r²SCAN shifted to the HSE06 gap gives Al2CO (R-3m) a computed energy difference ΔE (absorption onset minus band gap) of 2.22 eV, an energy at which direct absorption first reaches 10 per micrometre of 4.59 eV, an α_direct at λ = 589 nm of 0.29 per μm and an ideal solar cell efficiency η (thickness L = 0.5 μm, direct absorption) of 6.3 %.